Calculated properties

r2SCAN gives Cu12Pd3Si4 in I-43d a unit cell volume of 934.0 Å³ and a number of formula units Z of 4. r2SCAN gives BiCsSe2 in R3m a unit cell volume (hexagonal axes) of 412.4 Å³ and a number of formula units Z of 3. HSE06 gives PbBiO2I (lead bismuth oxyiodide) in P4/mmm a unit cell volume of 225.5 Å³ and a number of atoms in the cell of 10. HSE06 predicts that Ag8Si3GeS12 in P1 has a unit cell volume (24 atoms) of 533.5 Å³ and a volume per atom of 22.23 Å³.